Computed values

formula; symmetry; functional; remark; ΔHf [eV atom⁻¹]
PtPd2In; P4/mmm; PBEsol; -; -0.42
MoPt9Sn2; P4/mmm; r²SCAN; -; -0.31
MgCu2WO6; R3; r²SCAN; -; -1.75
K2RbLaI6; R3; r²SCAN; -; -1.87
NaKSeO4; I-4; MS-B86bl; -; -1.33
Pt3AuZn8; I4/mmm; r²SCAN; -; -0.35
SrInCuS2Se; Cmcm; r²SCAN; -; -1.12
OsBi6O12; R-3; MACE-MPA-0 (machine-learned potential); doubtful: it includes the strain energy of another functional's geometry; -1.35
ZnNiPt2O6; R3; r²SCAN; -; -0.92
Cu2SiO3; Immm; r²SCAN; -; -1.63
TiTa5B12; P6/mmm; r²SCAN; -; -0.77
C12H18Cd3N12O2S4; P-1; r2SCAN+rVV10; -; -0.16
AgGeF3; P2_1/c; r²SCAN; -; -1.91
MnPo; P4/nmm; r2SCAN+rVV10; -; -0.34
LuFeO3; R3c; r2SCAN+U; -; -2.80
NaDyCu2F8; I422; r²SCAN; -; -2.95
La8Ir24Al15Ge; Cmm2; r²SCAN; -; -0.92
Cu2CdSiS2Te2; Fmm2; HSE06; -; -0.43
Li10Fe6V(PO4)8; P1; r2SCAN+U; -; -2.41
FeAs4; C2/m; r²SCAN; -; -0.07
Ba8In2P; C2/m; r²SCAN; -; -0.48
MgHfO3; R3c; r2SCAN+rVV10; -; -3.52
HfAg2; P6/mmm; r2SCAN+SOC; -; 0.03
VWZr2C4; R-3m; RPA@r2SCAN; -; -0.59